Calculated properties

Task: estimate the GGA-PBEsol result for Co2Ge3 (space group C2/c).
Answer: DOS near E_F (about ±0.2 eV) 0.438 states/eV per atom

Task: estimate the HSE12 result for BaPt3 (space group R-3m) (-4.5% uniaxial strain along [11-20]).
Answer: DOS near E_F (about ±0.2 eV) 0.315 states/eV per atom, average band velocity magnitude at E_F 8.040 10⁵ m/s, strain energy 44.90 meV atom⁻¹ and uniaxial stress σ (positive in tension) -12.80 GPa

Task: estimate the r²SCAN result for a ZrMoGe(001) slab (space group Pnma) (t_film = 8.3 Å).
Answer: DOS near E_F (about ±0.2 eV) 0.671 states/eV per atom

Q: What does HSE06 give for PtTe (space group P6₃/mmc) (lattice parameters set to MgTe values)?
A: The DOS near E_F (about ±0.2 eV) is 0.555 states/eV per atom and the average band velocity magnitude at E_F is 6.134 10⁵ m/s.

Q: What does AM05 give for ZrNbAs (space group I4/mmm) (-1.6% biaxial strain in the (001) plane)?
A: The DOS near E_F (about ±0.2 eV) is 0.541 states/eV per atom.

Q: What does GGA-PBEsol give for a Sc₄Pd₅Ag(110) slab (space group P4/mmm) (t_film = 7.0 Å)?
A: The DOS near E_F (about ±0.2 eV) is 0.621 states/eV per atom.

Q: What does HSE06 give for GaInNAs (space group Pmn2₁) ((001) in-plane biaxial strain of -3%, no out-of-plane cell relaxation)?
A: The DOS near E_F (about ±0.2 eV) is 0.011 states/eV per atom, the strain energy is 24.88 meV atom⁻¹ and the average in-plane stress (tensile positive) is -7.592 GPa.

Task: estimate the LDA result for a Zr₄GaPN₂(112̄0) slab (space group P6̄m2) (t_film = 8.3 Å).
Answer: DOS near E_F (about ±0.2 eV) 0.478 states/eV per atom

Q: What does SG4 give for BaAuIn₅ (space group P4/mmm)?
A: The DOS near E_F (about ±0.2 eV) is 0.438 states/eV per atom.

Task: estimate the r²SCAN result for the (110) surface of Nb4Mo3Cr (space group P4/mmm) (11.2 Å film).
Answer: DOS near E_F (about ±0.2 eV) 0.851 states/eV per atom

Task: estimate the GGA-PBEsol result for Fe₂NiPd (space group P4/mmm).
Answer: DOS near E_F (about ±0.2 eV) 0.616 states/eV per atom, spin polarization ratio near the Fermi energy -47.69 %, G_Hill 95.76 GPa, VRH-averaged elastic modulus E 248.3 GPa, elastic stiffness c11 270.4 GPa and elastic stiffness c12 183.2 GPa

Task: estimate the HSE06 result for MgAg2SbS4 (space group I-42m).
Answer: DOS near E_F (about ±0.2 eV) 0.335 states/eV per atom